Simulation summary

[PET-MAD-S 1.6 (machine-learned potential)] rock-salt SnSe [Fm-3m, no. 225]: unit cell volume (8 atoms) = 219.2 Å³
[r2SCAN] cadmium mercury zinc sulfide CdHg2Zn2S5 [C2221, no. 20]: unit cell volume = 926.9 Å³, number of formula units Z = 4